Calculated properties

At the rev-vdW-DF2 level, InGa3Se3S (space group No. 156) shows a unit cell volume of 201.9 Å³ and a number of formula units Z of 1.
At the DFT-PBEsol level, FePdMnNi (space group No. 12) (remark: doubtful) shows a unit cell volume (Z = 4) of 188.7 Å³ and a volume per atom of 11.79 Å³.
At the DFT-r2SCAN level, Mn5FeCo4 (space group No. 123) shows a unit cell volume of 118.7 Å³ and a number of atoms in the cell of 10.
At the r²SCAN+rVV10 level, InSbS3 (space group No. 36) shows a unit cell volume (Z = 4) of 475.0 Å³.